[r²SCAN] U2ReGe10 [P4/mmm]: net moment = 0.00 μB/formula unit
[optB88-vdW] CsRhSb [P4/nmm]: net moment = 0.00 μB/formula unit
[r²SCAN] CsUF4 [Pnma] (remark: the magnetic order is undecided): net moment = 3.0 μB/formula unit
[r²SCAN] Au2GeSn [Pmmn]: net moment = 0.00 μB/formula unit
[GGA-PBEsol] BaN2Zr [P4/nmm]: net moment = 0.00 μB/formula unit
[GGA-PBE] Al3GeRe2 [P4mm]: net moment = 0.00 μB/formula unit
[vdW-DF3-opt2] Heusler GeMnRh2 (remark: in its own antiferromagnetic order): net moment = 0.00 μB/formula unit
[r²SCAN] YGeAsO6 [P-31c]: net moment = 0.00 μB/formula unit
[r²SCAN] O5Sr3Zr [Immm]: net moment = 0.00 μB/formula unit
[r²SCAN] Ge4Hf3Ni4 [Immm]: net moment = 0.00 μB/formula unit
[r2SCAN+U] BaCrLaO6Ti [F-43m]: net moment = 0.00 μB/formula unit
[r2SCAN+rVV10] KLiSe [P4/nmm]: net moment = 0.00 μB/formula unit